Calculated properties

When Fe4Co (I4/mmm) is calculated with r2SCAN+SOC, the magnetization due to electron spin is 2.52 T.

When a crystalline W3TiN4 electrode on amorphous ZrO2, interfacial oxygen 2 nm⁻² is calculated with r²SCAN (remark: a learned potential made the glass), the work function of the metal surface exposed by separating the interface is 4.869 eV and the work of separation with slabs frozen at the interface geometry is 3.618 J/m^2.

When In4NiPr (No. 63) is calculated with r²SCAN, the ρ × λ (worst axis) is 31.5 ×10⁻¹⁶ Ω m².

When C6H5IN2O2 (No. 2) is calculated with r2SCAN+rVV10, the iodine electric field gradient (V_zz) is 109 ×10²¹ V/m², the EFG asymmetry (I) is 0.12, the I quadrupolar coupling constant C_Q (absolute value) is 1805 MHz and the highest-frequency I NQR line is 540 MHz.